Computed values

- Ba2Ag3Al5 (Ibam): r2SCAN bandwidth of hyperbolic dispersion 0.00 eV, absorptive part ε2 of the interband dielectric function averaged from 800 to 2500 nm 39
- SrMgPtGa2 (Imm2, No. 44): r2SCAN bandwidth of hyperbolic dispersion 0.00 eV, absorptive part ε2 of the interband dielectric function averaged from 800 to 2500 nm 32